r2SCAN+rVV10 gives Br4Rb2Sn (space group P4/mmm, No. 123) a calculated density of 3.73 g/cm³, an energy relative to the most stable decomposition products of 164 meV atom⁻¹ and an atomisation energy per atom of 2.94 eV per atom. DFT (PBEsol) gives zircon-type hafnium silicate a magnetic moment per atom of 0.00 Bohr magnetons per atom.